First-principles data

## TaCoSr<sub>3</sub>O<sub>7</sub> (Aea2, #41)
r2SCAN+U results
electron m* (∥ a): 0.37 m_0
electron effective mass along [010]: 0.39 m_0